TiTa3Nb4 in P4/mmm was studied in r²SCAN, where its average volume per atom equals 18.0 Å³/atom.
Sn3RuY in I4mm, #107 was studied in SevenNet-l3i5 (machine-learned potential) (remark: doubtful: it relaxed to a cell whose proportions differ from the given one's by over 8%), where its average volume per atom equals 26.0 Å³/atom.
Within r2SCAN+rVV10, Cs2SiCl6 in Fm-3m, #225 is found to have an average volume per atom of 28.5 Å³/atom.
AgBr3 in R-3m, #166 was studied in r2SCANh, where its average volume per atom equals 31.5 Å³/atom.
Within r²SCAN, Hf4N3 in R3m is found to have an average volume per atom of 13.2 Å³/atom.
PbTb2Te in R-3m, #166 was studied in r²SCAN, where its average volume per atom equals 30.7 Å³/atom.
Within r2SCAN+rVV10, Li3NbS4 in P-43m is found to have an average volume per atom of 26.9 Å³/atom.
Hf2Ir in I4/mcm was studied in r²SCAN, where its average volume per atom equals 19.8 Å³/atom.
Hf2CrPt in P4/mmm was studied in r²SCAN, where its average volume per atom equals 17.2 Å³/atom.
AlTa4TiGe2 in I4/mcm, #140 was studied in r²SCAN, where its average volume per atom equals 16.5 Å³/atom.
Within WC, PdPt2Al3 in P4/mmm is found to have an average volume per atom of 14.4 Å³/atom.
Hg2CuSe3 in Cc, #9 was studied in r²SCAN, where its average volume per atom equals 25.9 Å³/atom.